Simulation summary

Br3Cl4MoOW (P1, No. 1) | r²SCAN+rVV10 | net moment per formula unit 0.00 μB
Cu12O13Rb14 (Pm-3m, No. 221) | r²SCAN+U | total magnetic moment 0.00 μB/formula unit
Ag2ZnI4 (Fd-3m) | r²SCAN+rVV10 | magnetic moment 0.00 μB per formula unit
CdHg2P2 (I212121, No. 24) | HSE | magnetic moment 0.00 μB per formula unit
Bi3Br2LiO4 (Amm2, No. 38) | r²SCAN+rVV10 | magnetic moment 0.00 μB/formula unit
CoFeGeRu (R3m, No. 160) | DFT-LDA (remark: another spin order may be lower) | net magnetic moment 4.43 μB per formula unit
Ba3Cu11 (Immm) | r²SCAN+rVV10 | net moment per formula unit 0.00 μB
BeS4Zn3 (R3m, No. 160) | r²SCAN | total magnetic moment per formula unit 0.00 μB
Hg6N8Zr13 (P-3m1, No. 164) | GGA-PBEsol | magnetic moment 0.00 μB/formula unit
AgCsCuF6 (C2/c, No. 15) | r²SCAN | magnetic moment 0.00 μB/formula unit
CuFe4Pt15 (P4/mmm, No. 123) | r²SCAN | total magnetization per formula unit 0.00 Bohr magnetons
CaFe4Sb12 skutterudite | RPBE | magnetic moment 1.99 μB/formula unit
Cs2O7Pu2 (C2/m, No. 12) | r²SCAN+U | net magnetic moment 0.00 μB per formula unit
Ag2MnS4Sn (I-4, No. 82) | GGA-PBEsol | total magnetic moment per formula unit 0.00 μB
Co2K3N4Ta (P-1, No. 2) | GGA-PBEsol | total spin moment per formula unit 0.00 μB
BaCoSi (P4/nmm, No. 129) | SOGGA | total spin moment 0.13 μB/formula unit
F7FeLi2Mn (Imm2, No. 44) | r²SCAN | magnetic moment 0.00 μB per formula unit
Ba2OSe (P4/nmm, No. 129) | HSE06+D3 | total moment μ_tot 0.00 μB per formula unit
HN2W (R3m, No. 160) | r²SCAN | net magnetic moment 0.00 μB per formula unit
GdPbPd6 (Fm-3m, No. 225) | r²SCAN (remark: the magnetic order is undecided) | total magnetization per formula unit 7.22 Bohr magnetons
FeZn11Zr (C2/m, No. 12) | r²SCAN | total moment μ_tot 0.00 μB per formula unit
Ba4AgSc2O7Br2 (I4mm) | r²SCAN+rVV10 | total magnetization per formula unit 0.00 Bohr magnetons
Ti5Ge3 (P63/mcm) | optB86b-vdW | total spin moment per formula unit 0.00 μB
CeH6La (R-3m, No. 166) | WC (remark: another spin order may be lower) | magnetic moment 1.01 μB/formula unit
MnWV4 (F-43m) | HSE (remark: another spin order may be lower) | magnetic moment per formula unit 1.66 μB
RbKNaInCl6 (P21) | HSEsol | total magnetic moment 0.00 μB/formula unit
aluminium phosphate (AlPO4) (P-3, No. 147) | r²SCAN | total magnetic moment per formula unit 0.00 μB
Cr2Fe3O6 (P-1, No. 2) | r²SCAN+U | total spin moment 0.00 μB/formula unit
Br2CaO4 (C2/m, No. 12) | r²SCAN | net moment 0.00 μB/formula unit
BaC2O2N4·3H2O (Pnma, No. 62) | r²SCAN+rVV10 | total spin moment 0.00 μB/formula unit
CsHgCl3 (P3121) | r²SCAN+rVV10 | magnetic moment 0.00 μB/formula unit
Li2AlCrS4 (P-3m1) | GGA-PBE | total magnetic moment 0.00 μB/formula unit